Calculated properties

r²SCAN gives AgAlO2 (space group P63/mmc) a conventional cell volume of 88.08 Å³ and a number of atoms in the cell of 8.